{"compound": "ZrCu", "space_group": "Pm-3m", "method": "r²SCAN", "shear modulus G [GPa]": 40.3, "tensile modulus [GPa]": 109, "negative ratio of transverse to axial strain": 0.36, "crystallographic density Dx [g/cc]": 7.40, "bulk modulus B [GPa]": 126, "Ranganathan–Ostoja-Starzewski anisotropy index": 0.19, "experiment": "ZrCu (amorphous): shear modulus = 31.3 GPa, Young's modulus = 83.5 GPa, Poisson's ratio = 0.39 (ultrasonic velocity), density = 7.404 g/cm³, bulk modulus = 101.2 GPa (metallic glass)"}
{"compound": "HgAg4Ge2S7", "space_group": "Cc", "system": "Co_Ge, position 4a, x/a = 0.35, y/b = 0.33, z/c = 0.78", "method": "r²SCAN with HSE06 band edges", "double acceptor level (-/2-) above Ev [eV]": 1.12, "double acceptor level (-/2-) below Ec [eV]": 0.51}
{"compound": "ordered Ba0.75Ca0.25S", "space_group": "P4/mmm", "method": "r²SCAN+rVV10", "elastic stiffness constant C11 [GPa]": 83.7, "elastic stiffness constant C12 [GPa]": 43.9, "elastic stiffness constant C13 [GPa]": 17.9, "elastic stiffness constant C33 [GPa]": 112, "elastic stiffness constant C44 [GPa]": 20.3, "elastic stiffness constant C66 [GPa]": 45.9}
{"compound": "HgP2", "space_group": "Pna21", "system": "+1.5% uniaxial deformation along [001]", "method": "MN15-L", "computed energy gap [eV]": 1.55}
{"compound": "AlGaY2C", "space_group": "P4/mmm", "method": "r²SCAN", "shear modulus G [GPa]": 73.1, "tensile modulus [GPa]": 176, "negative ratio of transverse to axial strain": 0.20, "crystallographic density Dx [g/cc]": 4.94, "bulk modulus B [GPa]": 96.8, "Ranganathan–Ostoja-Starzewski anisotropy index": 0.31}
{"compound": "Mn2PbO6", "space_group": "P-31m", "method": "r²SCAN+U", "incompressibility [GPa]": 184}
{"compound": "WMoNaK3O8", "space_group": "P3m1", "method": "G0W0+BSE", "binding energy Eb of the lowest-energy direct exciton [eV]": 3.120, "lowest optically allowed excitonic transition energy [eV]": 4.353, "index of refraction n at a wavelength of 589 nm accounting for electron-hole attraction": 1.691}
{"compound": "Cd3Hg2S4Te", "space_group": "Imm2", "system": "-3% biaxial strain in the (100) plane", "method": "PET-MAD-S 1.6 (machine-learned potential)", "volume per atom [Å³ per atom]": 26.6}
{"compound": "MgSeO3 (magnesium selenite)", "space_group": "Pnma", "system": "hole transport", "method": "HSE06 + SOC", "Seebeck coefficient α for a doping density of 1e+18/cm³ at 300 K [μV/K]": 661, "Seebeck coefficient α for a doping density of 1e+19/cm³ at 300 K [μV/K]": 463, "Seebeck coefficient α for a doping density of 1e+20/cm³ at 300 K [μV/K]": 270, "Seebeck coefficient α for a doping density of 1e+21/cm³ at 300 K [μV/K]": 101}
{"compound": "AuCo2MnN", "space_group": "P4/mmm", "method": "r²SCAN", "Js [T]": 1.37, "spin polarisation at the Fermi level [%]": -56}
{"compound": "Sn3PtRh4Sr2", "space_group": "P-4m2", "method": "r²SCAN", "C_abs/V of a small sphere in water (400–700 nm) [μm²/μm³]": 21, "C_abs/V of a small sphere in water (700–1350 nm) [μm²/μm³]": 5.8}
{"compound": "PtNi2La", "space_group": "R-3m", "method": "r²SCAN", "distance between nearest nickel atoms [angstrom]": 2.56, "shortest Ni–Pt bond length [angstrom]": 2.57, "shortest La–Ni bond length [angstrom]": 2.95, "shortest La–Pt bond length [angstrom]": 2.99}